DFT results

r2SCAN+rVV10 run on Ba3SrPt2 [C2/m] finished: mean Bader basin volume (Ba) = 42.4 Å³, mean Bader basin volume (Sr) = 39.6 Å³, mean Bader basin volume (Pt) = 44.8 Å³
HSE run on c-Si, nearest-neighbor In_Si–Zn_Si pair finished: binding energy (positive if they attract) (In_Si(0) + Zn_Si(0) → In_Si–Zn_Si(0)) = 1.41 eV, binding energy (positive if they attract) (In_Si(-1) + Zn_Si(0) → In_Si–Zn_Si(-1)) = 1.29 eV
r2SCAN+rVV10 with HSE06 band edges run on hexagonal CdS (10-10)/GaAs (111)A heterojunction, fit 2 finished: valence offset (film less substrate) = -1.32 eV, conduction offset (film less substrate) = -0.430 eV
r2SCAN+rVV10 run on monolayer ZrS2 on Ga(010) finished: unrelaxed work of separation = 0.813 J/m², spacing = 2.34 Å, work function of the contact = 4.84 eV, change of vacuum level on adding the sheet = 0.403 eV
r²SCAN run on CdNi4Pr(100) surface [No. 216], a half-occupied layer of Cd termination above 2 Ni finished: work function = 4.2 eV
r²SCAN run on MgPRh [No. 62] finished: bulk modulus = 145 GPa
r2SCAN+rVV10 run on CF2Pr2 [No. 164] finished: shear modulus = 60 GPa, Young's modulus = 154 GPa
r²SCAN run on Ge4Pt3Rh [No. 6] finished: colour CIELAB (L*) = 76, colour CIELAB (a*) = -1, colour CIELAB (b*) = -3, colour CIELAB (C*) = 3